DFT results

Calculations on CaSnO₃ (calcium tin oxide) (R3̄) with r²SCAN yield a thermal pressure slope ∂Pth/∂T along a at 300 K of 2.8 MPa/K, a thermal pressure coefficient along the b axis at 300 K of 2.8 MPa/K and a c-axis thermal pressure coefficient at 300 K of 2.6 MPa/K. Calculations on Ba₃Si₆O₁₂N₂ (P3̄) with r²SCAN yield a thermal pressure slope ∂Pth/∂T along a at 300 K of 1.9 MPa/K, a thermal pressure coefficient along the b axis at 300 K of 1.9 MPa/K and a c-axis thermal pressure coefficient at 300 K of 2.1 MPa/K. Calculations on K2NiF4-type ZrBa₂O₄ with r²SCAN yield a thermal pressure slope ∂Pth/∂T along a at 300 K of 3.5 MPa/K, a thermal pressure coefficient along the b axis at 300 K of 3.5 MPa/K and a c-axis thermal pressure coefficient at 300 K of 3.7 MPa/K. Calculations on V₂P (divanadium phosphide) (Pnma) with r²SCAN yield a thermal pressure slope ∂Pth/∂T along a at 300 K of 6.2 MPa/K, a thermal pressure coefficient along the b axis at 300 K of 5.0 MPa/K and a c-axis thermal pressure coefficient at 300 K of 4.2 MPa/K. With r²SCAN, we obtain for calcium ferrite-type strontium indate a thermal pressure slope ∂Pth/∂T along a at 300 K of 4.1 MPa/K, a thermal pressure coefficient along the b axis at 300 K of 4.0 MPa/K and a c-axis thermal pressure coefficient at 300 K of 3.8 MPa/K. Calculations on ZrCoSi (Pnma) with r²SCAN yield a thermal pressure slope ∂Pth/∂T along a at 300 K of 3.6 MPa/K, a thermal pressure coefficient along the b axis at 300 K of 3.5 MPa/K and a c-axis thermal pressure coefficient at 300 K of 3.8 MPa/K. With r2SCAN+rVV10, we obtain for InBi (indium bismuthide) (P4/nmm) a thermal pressure slope ∂Pth/∂T along a at 300 K of 2.0 MPa/K, a thermal pressure coefficient along the b axis at 300 K of 2.0 MPa/K and a c-axis thermal pressure coefficient at 300 K of 1.1 MPa/K. With r²SCAN, we obtain for EuIrSi3 (I4mm) a thermal pressure slope ∂Pth/∂T along a at 300 K of 3.6 MPa/K, a thermal pressure coefficient along the b axis at 300 K of 3.6 MPa/K and a c-axis thermal pressure coefficient at 300 K of 3.2 MPa/K.